Calculated properties

Hf4Ga3Al (space group Pmm2) by PET-OMat-S (machine-learned potential) → G_VRH 64.48 GPa, Young's modulus (Voigt–Reuss–Hill average) 163.1 GPa, Hill-averaged Poisson ratio 0.265, polycrystalline longitudinal sound velocity 4.395 km/s, S-wave velocity of the polycrystalline material 2.486 km/s, θD from the mean sound velocity 309.0 K
CuLiRbSe2 (space group No. 119) by SevenNet-0 (machine-learned potential) → G_VRH 9.28 GPa, Young's modulus (Voigt–Reuss–Hill average) 24.21 GPa, C11 39.46 GPa, C12 10.61 GPa, C13 16.41 GPa, C33 23.66 GPa
O2V (space group No. 12), constrained to the MnO2 lattice by MACE-MPA-0 (machine-learned potential) → G_VRH 35.63 GPa, Young's modulus (Voigt–Reuss–Hill average) 100.0 GPa, Hill-averaged Poisson ratio 0.404, polycrystalline longitudinal sound velocity 7.074 km/s, S-wave velocity of the polycrystalline material 2.843 km/s, θD from the mean sound velocity 439.0 K [measured: unstrained VO2.00 (alloy): Debye temperature = 700 K (powder, calorimetric, from heat capacity at 150 K, semiconducting phase)]
Al5As5Bi2In2 (space group No. 160) by PET-MAD-S 1.6 (machine-learned potential) → G_VRH 28.20 GPa, Young's modulus (Voigt–Reuss–Hill average) 72.60 GPa, C11 100.2 GPa, C12 37.25 GPa, C13 30.32 GPa, C33 115.4 GPa